DFT results

When orthorhombic Cd₂ZnS₂Te (Imm2, orthorhombic) is calculated with HSE, the unit cell volume (12 atoms) is 318.4 Å³ and the volume per atom is 26.53 Å³.
We ran r²SCAN on orthorhombic intermetallic NaLaPb (Pnma, orthorhombic) and found that its cell volume (12 atoms) is 382.8 Å³.
We ran LDA on orthorhombic lanthanum rhodate and found that its volume of the unit cell (Z = 4) is 239.2 Å³.
We ran PET-OMAD-S (machine-learned potential) on Si2Ge3 (R3m) and found that its unit cell volume (hexagonal axes) is 645.6 Å³, its number of atoms in the cell is 30 and its volume per atom is 21.52 Å³.
We ran HSEsol on tetragonal CaB₂C₂ (I4/mcm, tetragonal) and found that its unit cell volume is 206.6 Å³ and its number of formula units Z is 4.
When orthorhombic Fe₃O₂F₄ (Pmn2₁, orthorhombic) is calculated with GGA-PBE (remark: not the ground state), the unit-cell volume is 214.9 Å³ and the number of formula units Z is 2.
We ran PET-MAD-S 1.6 (machine-learned potential) on tetragonal intermetallic ScCu₂ (I4/mmm, tetragonal) and found that its volume of the conventional unit cell is 89.51 Å³ and its number of atoms in the cell is 6.
We ran r²SCAN+rVV10 on Ge2S3F2 (R3c) and found that its volume of the unit cell (hexagonal axes, Z = 12) is 1932 Å³.
When tetragonal intermetallic TiRu₂Al (P4/mmm, tetragonal) is calculated with r²SCAN+D3(BJ), the volume of the unit cell is 54.61 Å³ and the number of atoms in the cell is 4.
We ran r²SCAN on tetragonal intermetallic Hf₂AuAl (P4/mmm, tetragonal) and found that its unit-cell volume is 75.04 Å³, its number of formula units Z is 1 and its volume per atom is 18.76 Å³.
When trigonal cesium lithium zirconium fluoride CsLiZrF₆ (P312, trigonal) is calculated with r²SCAN, the unit cell volume is 167.7 Å³ and the number of atoms in the cell is 9.
We ran GGA-PBEsol on monoclinic Mg₂Hg₂Se₃S (Pm, monoclinic) and found that its unit-cell volume is 212.7 Å³ and its number of formula units Z is 1.
When tetragonal AgInGa₄S₄Se₄ (P4̄2m, tetragonal) is calculated with HSE, the volume of the unit cell (Z = 1) is 343.3 Å³.
When tetragonal LiZnPO₄ (lithium zinc phosphate) (I4̄, tetragonal) is calculated with PET-OMat-S (machine-learned potential), the volume of the conventional unit cell is 172.2 Å³ and the number of atoms in the cell is 14.
When tetragonal Pb₄CCl₄ (I4/mmm, tetragonal) is calculated with PET-OMAD-S (machine-learned potential), the unit cell volume is 438.4 Å³, the number of atoms in the cell is 18 and the volume per atom is 24.36 Å³.
We ran r²SCAN on orthorhombic manganese iron nickel boride Mn₂FeNiB₂ (Fmm2, orthorhombic) and found that its unit-cell volume (24 atoms) is 214.8 Å³.
When orthorhombic zirconium titanium niobium nitride ZrTiNb₂N₄ (Pmmm, orthorhombic) is calculated with SevenNet-l3i5 (machine-learned potential), the unit-cell volume is 87.46 Å³, the number of formula units Z is 1 and the volume per atom is 10.93 Å³.
We ran mBEEF on MgTiIrAl (F-43m) and found that its cell volume is 236.6 Å³, its number of atoms in the cell is 16 and its volume per atom is 14.78 Å³.
When orthorhombic Ga₅As₄Sb (Imm2, orthorhombic) is calculated with PET-OMAD-S (machine-learned potential), the unit-cell volume (20 atoms) is 475.7 Å³.
We ran PET-OMat-S (machine-learned potential) on trigonal InAlNSb (P3m1, trigonal) and found that its unit cell volume is 88.80 Å³ and its number of atoms in the cell is 4.
When CsLiTeSe (P3m1) is calculated with HSE, the volume of the unit cell (4 atoms) is 147.8 Å³.
When cubic intermetallic PtCuGaAl (F4̄3m, cubic) is calculated with MACE-MPA-0 (machine-learned potential), the cell volume (16 atoms) is 225.1 Å³ and the volume per atom is 14.07 Å³.
When monoclinic In₂Sn₂IBr₅ (Cm, monoclinic) is calculated with HSE, the cell volume V (20 atoms) is 786.7 Å³.
We ran r²SCAN on tetragonal niobium vanadium germanide Nb₂VGe₂ (P4/mbm, tetragonal) and found that its unit cell volume (Z = 2) is 159.9 Å³.